Simulation summary

According to DFT-r2SCAN, Ba2SrMoO6 (P21/c) has an elastic constant (C44) of 27.9 GPa, an elastic constant (C55) of 35.3 GPa, an elastic constant (C66) of 45.7 GPa, an elastic constant (C15) of -9.2 GPa, an elastic constant (C25) of 10.6 GPa and an elastic constant (C35) of -2.9 GPa. According to DFT-r2SCAN, La3Mg2Au2Si4 (Immm) has an elastic constant (C11) of 136 GPa, an elastic constant (C12) of 45.1 GPa, an elastic constant (C13) of 43.9 GPa, an elastic constant (C22) of 167 GPa, an elastic constant (C23) of 55.4 GPa and an elastic constant (C33) of 163 GPa. At the DFT-r2SCAN level, cubic CuInYZn (F4̄3m) shows an elastic constant (C11) of 128 GPa, an elastic constant (C12) of 64.1 GPa and an elastic constant (C44) of 49.9 GPa. At the r2SCAN+rVV10 level, triclinic C₈H₆ClF₃N₂O₄ (P1̄) shows an elastic constant (C24) of -3.7 GPa, an elastic constant (C25) of 0.8 GPa, an elastic constant (C26) of 1.1 GPa, an elastic constant (C34) of -7.1 GPa, an elastic constant (C35) of 2.4 GPa and an elastic constant (C36) of -0.1 GPa.